First-principles data

| crystal | space group | system | method | remark | result |
|---|---|---|---|---|---|
| monoclinic XeF3(010) grown on tetragonal HgCdTe2(100) [zincblende (110)] | - | - | r²SCAN+rVV10 | - | work of separation per unit area 0.42 J m⁻²; shortest nearest-neighbor distance across the interface 1.99 Å; interface dipole (ID) 2.21 eV |
| intermetallic Ti2TcRu | Fm-3m | - | DFT (r2SCAN) | - | Ti 3d PDOS per atom integrated over occupied states 2.8; band center ε_3d − EF of occupied Ti states -1.95 eV; Tc 4d PDOS per atom integrated over occupied states 6.3; band center ε_4d − EF of occupied Tc states -1.87 eV; Ru 4d PDOS per atom integrated over occupied states 7.4; band center ε_4d − EF of occupied Ru states -2.44 eV |
| Zr4InGeC2 | P-6m2 | - | DFT (r2SCAN) | - | Re εr at 633 nm wavelength 2.2; optical dielectric constant (imaginary part, 633 nm) 18 |
| intermetallic VCoAl5 | P4/mmm | - | DFT (r2SCAN) | - | CIELAB lightness L* 75; redness (a*) 3; CIELAB b* (+ yellow, − blue) 4; chroma (C*ab) 5 |
| CaCuZn2 | Cmcm | - | DFT (r2SCAN) | - | imaginary part of the dielectric constant due to interband transitions at 0.5 eV 70; imaginary part of the dielectric constant due to interband transitions at 0.75 eV 48; imaginary part of the dielectric constant due to interband transitions at 1 eV 34; imaginary part of the dielectric constant due to interband transitions at 1.25 eV 24; imaginary part of the dielectric constant due to interband transitions at 1.5 eV 20; imaginary part of the dielectric constant due to interband transitions at 2 eV 10 |
| MgZn3Se3Te | Amm2 | +1.5% biaxial strain in the (001) plane | r²SCAN+SOC | - | theoretical E_gap 1.6 eV |
| Li5CrF8 (lithium chromium fluoride) | Cmmm | - | hybrid DFT (HSE06) | - | theoretical E_gap 6.1 eV |
| intermetallic Fe4RhAl5 | Pmmm | - | DFT (r2SCAN) | - | ρλ product along the least favorable axis 45.8 ×10⁻¹⁶ Ω m² |
| MgIn2Te4 (magnesium indium telluride) | I-4 | - | hybrid DFT (HSE06) | - | theoretical E_gap 2.0 eV |
| DyRh2Ge2 (dysprosium rhodium germanide) | I4/mmm | (101) surface, outermost layer Rh, subsurface Ge | DFT (r2SCAN) | - | work function Φ 4.8 eV |
| β-Ga2O3 | - | defect pair of a F atom occupying an O lattice site and a Hf atom occupying a Ga lattice site | hybrid DFT (HSE06) | F_O–Hf_Ga(0) has rearranged away from the named sites; at or just beyond a band edge in HSE06 | transition level (2+/0) above Ev 4.22 eV; transition level (2+/0) below Ec -0.04 eV |
| Ge2SiF8 | C2/m | - | r²SCAN+rVV10 | - | cell volume per atom 15 Å³/atom |
| intermetallic Mg5Zr | C2/m | - | DFT (r2SCAN) | - | unscreened intraband plasma energy 4.23 eV; lowest bare plasma energy over all polarisations 3.44 eV; lowest plasmon energy ħω_pl 12.39 eV; localised surface plasmon Q factor (−ε1/ε2) for 633 nm light 0.45; solar absorptance αs (opaque) 31 %; T_vis of a 10 nm film 18 % |
| HfAs8O18 | C2/c | N on O's site, site 8f at 0.05 0.46 0.15, in the growth that favours it most | r²SCAN with HSE06 band edges | - | defect formation energy at the valence band maximum (q = +1) 3.17 eV; defect formation energy at the valence band maximum (q = 0) 4.39 eV; defect formation energy at the valence band maximum (q = -1) 6.05 eV |
| intermetallic TaVIr6 | P-6m2 | - | RPA@r²SCAN | - | ΔEf -0.6 eV/atom |
| chalcopyrite CaGeN2(110) with a monoclinic LuTaO4(010) overlayer | - | - | r²SCAN+rVV10 with HSE06 band edges | - | barrier height for holes going from LuTaO4 to CaGeN2 -2.87 eV; barrier height for electrons going from CaGeN2 to LuTaO4 -1.17 eV |